Simulation summary

[r²SCAN with spin–orbit coupling] Rb2PbP2S6 (R-3m): hole-band spin splitting = 0.00 meV, α (VB spin splitting) = 0.00 eV Å, spin splitting of the conduction band = 0.00 meV, conduction-band spin-splitting coefficient α = 0.00 eV Å